| crystal | symmetry | theory | Poisson's ratio (Hill) | v_L (polycrystal) [km s⁻¹] | polycrystalline shear wave velocity [km s⁻¹] | elastic Debye temperature θ_D [K] |
|---|---|---|---|---|---|---|
| cubic MoTiBa2O6 | Fm-3m, No. 225 | DFT-r2SCAN | 0.255 | 7.068 | 4.052 | 570.0 |
| ScNi2 | Fd-3m | optPBE-vdW | 0.317 | 5.768 | 2.989 | 414.9 |
| IrO2 | Pa-3 | DFT-PBEsol | 0.297 | 6.414 | 3.446 | 539.4 |
| orthorhombic Ni2HfLa | Amm2, No. 38 | DFT-PBEsol | 0.352 | 3.644 | 1.739 | 220.6 |
| cubic Ru4CrV3 | Im-3m, No. 229 | DFT-PBEsol | 0.331 | 6.455 | 3.248 | 460.2 |
| Lu3AlO | Pm-3m | DFT-PBEsol | 0.257 | 4.180 | 2.389 | 297.0 |
| cubic InAuScLi | F-43m, No. 216 | DFT-PBEsol | 0.259 | 4.366 | 2.490 | 317.1 |
| IrSe2 | Pa-3 | DFT-r2SCAN | 0.298 | 4.774 | 2.562 | 322.2 |
| cubic AlInO3 | Pm-3m, No. 221 | DFT-PBEsol | 0.302 | 7.023 | 3.741 | 578.8 |